Nb6PtAu [Pm-3] was studied in r2SCAN, where its Nb 4d PDOS at EF (states/eV/Nb atom) equals 1.39, its Pt 5d PDOS at EF (states/eV/Pt atom) equals 0.57 and its Au 5d PDOS at EF (states/eV/Au atom) equals 0.27.
Hf3N [P6_322] was studied in r2SCAN, where its Hf 5d PDOS at EF (states/eV/Hf atom) equals 0.29 and its N 2p PDOS at EF (states/eV/N atom) equals 0.026.